formula  symmetry  theory  result
Zr3Cu4Si4  Immm  r²SCAN  G 92.5 GPa; elastic modulus 232 GPa; Poisson's ratio 0.25; ρ_calc 6.51 g/cm^3; bulk modulus B 156 GPa; elastic anisotropy (universal index) 0.27
NiRuGa2  Fm-3m  r²SCAN  G 65.3 GPa; elastic modulus 177 GPa; Poisson's ratio 0.35; ρ_calc 9.73 g/cm^3; bulk modulus B 201 GPa; elastic anisotropy (universal index) 1.0
Ni12Zn4N3  Im-3m  r²SCAN  G 70 GPa; elastic modulus 190 GPa
lead(IV) fluoride  I4/mmm  r²SCAN  G 28 GPa; elastic modulus 70 GPa
Zr2W3Re  P4332  r²SCAN  G 94 GPa; elastic modulus 250 GPa
Cs7CuPb8  Pa-3  r2SCAN+rVV10  G 5 GPa; elastic modulus 13 GPa
potassium tetrathiophosphate  Pnma  r2SCAN+rVV10  G 11.9 GPa; elastic modulus 30.2 GPa; Poisson's ratio 0.27; ρ_calc 2.18 g/cm^3; bulk modulus B 22.2 GPa; elastic anisotropy (universal index) 0.15
Zr2Ir3Si5  Ibam  r²SCAN  G 80 GPa; elastic modulus 212 GPa